PBEsol, quasi-harmonic to first order gives LiBaBi (Pnma) a mean linear thermal expansion at 300 K by PBEsol of 21.6 10⁻⁶/K, a mean Grüneisen parameter at 300 K by PBEsol of 1.46 and a thermal pressure coefficient at 300 K by PBEsol of 1.84 MPa/K.

PET-OMat-S (machine-learned potential) predicts that ordered ZnS₀.₇₅Se₀.₂₅ (P4̄3m) has a volume of 21.0 Å³/atom.

PBEsol predicts that F2 H1 Y1 (P4/mmm) has a shear modulus (Hill average) of 25.74 GPa, a Young's modulus (Hill average) of 67.57 GPa, an elastic constant C11 of 217.1 GPa, an elastic constant C12 of 12.37 GPa and an elastic constant C13 of 6.44 GPa.

r²SCAN gives Be1 O3 Sr3 Te1 (P6₃/mmc) a density of 4.16 g/cm³, an energy above competing phases of 64 meV/atom and a cohesive energy of 5.18 eV/atom.

HSE06 predicts that CsRbBr6 (I422) has a calculated least direct gap of 3.11 eV.

r²SCAN gives H2 Hf2 Ni1 (I4/mmm) a highest vibration at Γ, without the longitudinal shift of 1233 cm⁻¹, a lowest optical vibration of 96 cm⁻¹ and a frequency of H in step with its own copies of 1180 cm⁻¹.

r²SCAN predicts that O3 Sr1 Zn2 (Cmc2₁) has an energy of formation of -2.07 eV/atom.

PBE gives 6H-SiC (P63mc) (+3% uniaxial strain along [0001]) a hole mass (harmonic mean over directions) of 0.720 m_e. Experiment gives unstrained SiC (6H, P63mc) a hole mass of 1 m_e (single overall value).

HSE06 predicts that Ba2HfTiO6 (Amm2) has a calculated band gap of 4.41 eV. In experiments on BaHf0.5Ti0.5O3 (alloy, amorphous), the optical gap is 4.6 eV (film, direct allowed transition fit, spectroscopic ellipsometry).

r²SCAN predicts that CeRuGeSi (Cmcm) has an energy of formation of -0.88 eV/atom.

r²SCAN predicts that Al2 Re1 (P6₃/mmc) has a density of 8.138 g/cm³, a mean distance to the nearest neighbour of 2.537 Å, a lattice constant a of 3.531 Å, a lattice constant c of 9.076 Å and a mean distance from the Al site to its 3 nearest neighbours of 2.537 Å.

PBE predicts that I1 N1 Zr1 (Pmmn) has a net moment of 0.00 μB/atom.

r²SCAN predicts that Al1 Au1 Ti1 (P6₃/mmc) has a density of 9.19 g/cm³, an energy above competing phases of -38 meV/atom, a cohesive energy of 4.46 eV/atom and a states at Fermi level of 0.57 per eV per atom.

PBEsol predicts that Ba2 O6 Pb1 Tl1 (Fm3̄m) (wavelength: 633, thickness: 200) has a least plasma energy over polarisations of 2.92 eV, a width of the clear window above the lowest plasmon of 0.00 eV, a reflectance at 633 nm of 12 %, a plasmonic quality −ε1/ε2 at 633 nm of 0.00, a lightness L* of 36 and a redness a* of 8.

r²SCAN+rVV10 gives Na1 O8 Pa3 (I4/mmm) a calculated band gap of 2.97 eV.

phonons alone in r²SCAN, at 300 K predicts that Au5 Ba1 (P6/mmm) has a mean free path of electrons at 300 K of 5.3 nm.

HSE06@PBE gives half-Heusler HfPtGe (-1% biaxial strain in the (110) plane) a calculated smallest direct gap of 2.002 eV.

r²SCAN+rVV10 predicts that Bi2 Li1 (Fm3̄m) has an energy of formation of -0.21 eV/atom.

PET-MAD-S 1.6 (machine-learned potential) gives H4 K1 Na1 Pd1 (I4̄m2) a volume of 16.1 Å³/atom.

HSEsol gives Li2AuAs (Cmcm) a net moment of 0.00 μB/atom.

r²SCAN+U+rVV10 gives Br1 F5 Fe2 (P4/nbm) a density of 3.77 g/cm³ and an energy above competing phases of 56 meV/atom.

PBE predicts that B2 W₀.₅Mo₀.₅ has an energy of formation of -0.01 eV/atom.

PBE gives antifluorite Na2Se (Fm-3m) (at 2 GPa) a mean electron mass of 0.24 m_e.

at 0 K, r²SCAN+rVV10 gives Hg1 I2 (I4̄2d) a largest clamped Pockels coefficient r of 31.69 pm/V, a largest clamped n³r of 387.5 pm/V and a clamped n³r over the permittivity along the field in the best direction of 24.27 pm/V.

PET-MAD, harmonic (on a structure that the potential relaxed and DFT didn't) gives HgPtO2 (C2/m) a lowest optical phonon at Γ (negative if imaginary) by a learned potential of 79 cm⁻¹, a highest phonon at Γ without the LO shift by a learned potential of 603 cm⁻¹, a lowest phonon among the waves that double the cell (negative if imaginary) by a learned potential of 27 cm⁻¹, a most imaginary phonon (negative, or 0 if there is none) by a learned potential of 0 cm⁻¹, a top of the phonon spectrum by a learned potential of 635 cm⁻¹ and a mean phonon frequency by a learned potential of 295 cm⁻¹.

r²SCAN predicts that H3 Li1 Pd1 (Pm3̄m) has an energy of formation of -0.30 eV/atom.

r²SCAN, of the electrons alone, at long wavelengths gives Se3 Th1 (P2₁/m) a birefringence of 0.424 and a refractive index of 2.537.

r²SCAN gives Li1 Ni1 Sb1 (P6₃/mmc) a density of 5.98 g/cm³, a cohesive energy of 3.33 eV/atom and a states at Fermi level of 0.477 per eV per atom.

r²SCAN+rVV10 predicts that Ag1 I2 (R3̄m) has a density of 5.80 g/cm³ and a cohesive energy of 2.18 eV/atom.

r²SCAN+rVV10 gives Bi1 Br3 Ca3 S3 (R3̄m) a density of 4.01 g/cm³, an energy above competing phases of 15 meV/atom and a cohesive energy of 4.16 eV/atom.

PBE gives SiGe5P8 (Pm) an energy of formation of 0.22 eV/atom.

r²SCAN predicts that NaLuP2S6 (P-1) has an energy given off on taking up O2 of 6.29 eV per molecule and a mass that the first step takes up as O2 of 14.2 %.